Computed values

r2SCAN with HSE06 band edges predicts that the H interstitial in orthorhombic O2SrZn in Pnma (under the most favorable growth conditions for the defect) has an E_f(q = +1, E_F = E_VBM) of -1.40 eV and an E_f(q = -1, E_F = E_VBM) of 5.28 eV.